Calculated properties

ilmenite-type GeO3Zn [No. 148] by ensemble Monte Carlo (on r2SCAN's valleys corrected by HSE06) → electron drift velocity reduction from E_peak to 2E_peak 34 %, maximum electron drift velocity 2.65 10⁷ cm/s, electric field to reach 90% of the maximum electron drift velocity 330 kV/cm, Monte Carlo electron mobility along the field 240 cm² V⁻¹ s⁻¹, field E_peak of maximum electron drift velocity 440 kV/cm, average electron energy at 300 kV/cm 0.183 eV
MgHgSi2P4 [I-4] by ensemble Monte Carlo (on r2SCAN's valleys corrected by HSE06) (remark: with couplings borrowed from higher states) → electron drift velocity reduction from E_peak to 2E_peak 12 %, maximum electron drift velocity 1.089 10⁷ cm/s, electric field to reach 90% of the maximum electron drift velocity 38 kV/cm, Monte Carlo electron mobility along the field 480 cm² V⁻¹ s⁻¹, average electron energy at 100 kV/cm 0.232 eV, electron ⟨v⟩ over the first 50 nm travelled at F = 100 kV/cm 1.31 10⁷ cm/s